DFT results

| formula | symmetry | functional | result |
|---|---|---|---|
| C9H14O6 | P2_1, No. 4 | r²SCAN+rVV10 | first-neighbor distance r(H–O) 0.98 angstrom; first-neighbor distance r(C–H) 1.09 angstrom; first-neighbor distance r(C–O) 1.23 angstrom |
| Cu2AuGeSe4 | I-42m, No. 121 | DFT-r2SCAN | first-neighbor distance r(Cu–Se) 2.39 angstrom; first-neighbor distance r(Ge–Se) 2.41 angstrom; first-neighbor distance r(Au–Se) 2.57 angstrom |
| rubidium cobalt iridium sulfide (RbCoIrS3) | P2_1/m, No. 11 | DFT-r2SCAN | first-neighbor distance r(Co–S) 2.23 angstrom; first-neighbor distance r(Ir–S) 2.37 angstrom; first-neighbor distance r(Rb–S) 3.29 angstrom |
| CeMgSn2 | I-42m | DFT-r2SCAN | nearest-neighbour Sn–Sn distance 2.94 angstrom; first-neighbor distance r(Mg–Sn) 3.05 angstrom; first-neighbor distance r(Ce–Sn) 3.23 angstrom |
| Na2MnTe2 | Ibam | r²SCAN+rVV10 | first-neighbor distance r(Mn–Te) 2.71 angstrom; first-neighbor distance r(Na–Te) 3.14 angstrom |
| Ta-Pt compound Ta2Pt | Fmmm, No. 69 | DFT-r2SCAN | first-neighbor distance r(Ta–Pt) 2.81 angstrom |
| titanium nickel gallium antimonide (Ti2Ni2GaSb) | I-42d, No. 122 | DFT-r2SCAN | first-neighbor distance r(Ti–Ni) 2.44 angstrom; first-neighbor distance r(Ni–Ga) 2.49 angstrom; first-neighbor distance r(Ni–Sb) 2.52 angstrom |
| zirconium zinc boride (Zr2ZnB2) | Cmmm, No. 65 | DFT-r2SCAN | nearest-neighbour B–B distance 1.78 angstrom; first-neighbor distance r(Zr–B) 2.48 angstrom; first-neighbor distance r(Zn–B) 2.69 angstrom |
| rubidium lithium rhenium oxide (RbLiRe2O8) | C2/m, No. 12 | DFT-r2SCAN | first-neighbor distance r(Re–O) 1.72 angstrom; first-neighbor distance r(Li–O) 2.02 angstrom; first-neighbor distance r(Rb–O) 2.85 angstrom |
| RbNa2SbF6 | R3, No. 146 | DFT-r2SCAN | first-neighbor distance r(Sb–F) 2.05 angstrom; first-neighbor distance r(Na–F) 2.21 angstrom; first-neighbor distance r(Rb–F) 2.70 angstrom |
| Sc-Mg-Zn compound Sc2Mg3Zn3 | R3m, No. 160 | DFT-r2SCAN | first-neighbor distance r(Mg–Zn) 2.75 angstrom; first-neighbor distance r(Sc–Zn) 2.75 angstrom; nearest-neighbour Mg–Mg distance 2.91 angstrom |
| MgNiCuIn | F-43m | DFT-r2SCAN | first-neighbor distance r(Mg–Cu) 2.69 angstrom; first-neighbor distance r(Mg–Ni) 2.69 angstrom; first-neighbor distance r(Ni–In) 2.69 angstrom |